Computed values

Formula & Symmetry & Method & Result \\
\hline
SnTe & Ama2 & r2SCAN+rVV10 & unit cell volume (Z = 4) 257.0 Å³ \\
CaNa2As & P4/nmm & r2SCAN+rVV10 & volume of the conventional unit cell 214.6 Å³; number of formula units Z 2 \\
NbKS2 & R3m & DFT-r2SCAN & cell volume (hexagonal axes, Z = 3) 241.4 Å³ \\
Y4ZnMgO8 & F-43m & DFT-PBEsol & unit cell volume 788.8 Å³; number of atoms in the cell 56 \\
Sn4CuPd2 & R-3m & DFT (LDA) & cell volume V (hexagonal axes, Z = 3) 422.8 Å³ \\
B2 MoW & Pm-3m & EAM (force field) & conventional cell volume 31.80 Å³; number of atoms in the cell 2 \\
Cr3Si & Pm-3n & r2SCAN+rVV10 & cell volume V 89.40 Å³; number of formula units Z 2; volume per atom 11.17 Å³ \\
C2H3AgN3O4Re & P-1 & r2SCAN+rVV10 & volume of the conventional unit cell (56 atoms) 655.8 Å³ \\